First-principles data

At the r2SCAN level, ordered Cd<sub>0.2</sub>Zn<sub>0.8</sub>O (I-4m2) shows a vibrational entropy (50 K) of 5.4 J/(mol K), a vibrational entropy (100 K) of 15.0 J/(mol K), a vibrational entropy (200 K) of 33.0 J/(mol K), a vibrational entropy (298 K) of 47.8 J/(mol K), a vibrational entropy (600 K) of 78.8 J/(mol K) and a vibrational entropy (1000 K) of 103.4 J/(mol K).
At the r2SCAN level, Tl<sub>2</sub>SnO<sub>3</sub> (Pnma) shows a vibrational entropy (50 K) of 37.8 J/(mol K), a vibrational entropy (100 K) of 79.8 J/(mol K), a vibrational entropy (200 K) of 144.0 J/(mol K), a vibrational entropy (298 K) of 192.0 J/(mol K), a vibrational entropy (600 K) of 288.0 J/(mol K) and a vibrational entropy (1000 K) of 362.4 J/(mol K).
At the r2SCAN level, baddeleyite-type scandium oxyfluoride (ScOF) shows a vibrational entropy (50 K) of 1.5 J/(mol K), a vibrational entropy (100 K) of 9.3 J/(mol K), a vibrational entropy (200 K) of 32.1 J/(mol K), a vibrational entropy (298 K) of 53.1 J/(mol K), a vibrational entropy (600 K) of 98.7 J/(mol K) and a vibrational entropy (1000 K) of 135.3 J/(mol K).
According to r2SCAN, Li2ThP2 (P-3m1) has a vibrational entropy (50 K) of 10.0 J/(mol K), a vibrational entropy (100 K) of 34.0 J/(mol K), a vibrational entropy (200 K) of 87.0 J/(mol K), a vibrational entropy (298 K) of 128.0 J/(mol K), a vibrational entropy (600 K) of 209.5 J/(mol K) and a vibrational entropy (1000 K) of 272.0 J/(mol K).
At the r²SCAN+U level, MgInVO4 (P4122) shows a vibrational entropy (50 K) of 4.9 J/(mol K), a vibrational entropy (100 K) of 23.8 J/(mol K), a vibrational entropy (200 K) of 72.8 J/(mol K), a vibrational entropy (298 K) of 119.7 J/(mol K), a vibrational entropy (600 K) of 224.0 J/(mol K) and a vibrational entropy (1000 K) of 308.7 J/(mol K).
According to r2SCAN, Sc<sub>8</sub>Te (P-62m) has a vibrational entropy (50 K) of 24.3 J/(mol K), a vibrational entropy (100 K) of 93.6 J/(mol K), a vibrational entropy (200 K) of 214.2 J/(mol K), a vibrational entropy (298 K) of 296.1 J/(mol K), a vibrational entropy (600 K) of 449.1 J/(mol K) and a vibrational entropy (1000 K) of 562.5 J/(mol K).
According to r²SCAN+rVV10, C<sub>16</sub>H<sub>24</sub>Mn<sub>2</sub>N<sub>2</sub>O<sub>10</sub> (P-1) has a vibrational entropy (50 K) of 70 J/(mol K), a vibrational entropy (100 K) of 200 J/(mol K), a vibrational entropy (200 K) of 427 J/(mol K), a vibrational entropy (298 K) of 616 J/(mol K), a vibrational entropy (600 K) of 1091 J/(mol K) and a vibrational entropy (1000 K) of 1571 J/(mol K).
At the r2SCAN level, HfMoP (P-62m) shows a vibrational entropy (50 K) of 5.1 J/(mol K), a vibrational entropy (100 K) of 22.2 J/(mol K), a vibrational entropy (200 K) of 55.8 J/(mol K), a vibrational entropy (298 K) of 81.0 J/(mol K), a vibrational entropy (600 K) of 130.2 J/(mol K) and a vibrational entropy (1000 K) of 167.7 J/(mol K).
At the r2SCAN level, AgCu<sub>4</sub>F<sub>7</sub> (Imm2) shows a vibrational entropy (50 K) of 50 J/(mol K), a vibrational entropy (100 K) of 133 J/(mol K), a vibrational entropy (200 K) of 271 J/(mol K), a vibrational entropy (298 K) of 371 J/(mol K), a vibrational entropy (600 K) of 566 J/(mol K) and a vibrational entropy (1000 K) of 715 J/(mol K).
According to r²SCAN+U, SrVO(PO<sub>4</sub>) (C2/c) has a vibrational entropy (50 K) of 8.8 J/(mol K), a vibrational entropy (100 K) of 34.4 J/(mol K), a vibrational entropy (200 K) of 91.2 J/(mol K), a vibrational entropy (298 K) of 140.8 J/(mol K), a vibrational entropy (600 K) of 253.6 J/(mol K) and a vibrational entropy (1000 K) of 348.0 J/(mol K).
At the r²SCAN+U level, MgMnF6 (R-3) shows a vibrational entropy (50 K) of 8.8 J/(mol K), a vibrational entropy (100 K) of 36.8 J/(mol K), a vibrational entropy (200 K) of 103.2 J/(mol K), a vibrational entropy (298 K) of 159.2 J/(mol K), a vibrational entropy (600 K) of 280.8 J/(mol K) and a vibrational entropy (1000 K) of 378.4 J/(mol K).
At the r²SCAN+rVV10 level, Cu<sub>2</sub>CrS<sub>4</sub> (I-42m) shows a vibrational entropy (50 K) of 21.0 J/(mol K), a vibrational entropy (100 K) of 59.5 J/(mol K), a vibrational entropy (200 K) of 133.0 J/(mol K), a vibrational entropy (298 K) of 189.7 J/(mol K), a vibrational entropy (600 K) of 302.4 J/(mol K) and a vibrational entropy (1000 K) of 389.9 J/(mol K).